Within r2SCAN+rVV10, monoclinic Sc2SnTe4 [C2/m] is found to have an average vibrational frequency of the scandium atoms of 177 cm-1, an average vibrational frequency of the tin atoms of 74 cm-1 and an average vibrational frequency of the tellurium atoms of 95 cm-1.
MgFe2O5 [Cmcm] was studied in r2SCAN+U, where its phonon band centre equals 372 cm-1, its Debye temperature θD from the average phonon frequency equals 714 K, its width of the widest forbidden frequency range between phonon bands equals 32 cm-1, its phonon zero-point energy EZP equals 69.2 meV/atom and its cv at 298 K equals 0.698 J/g·K.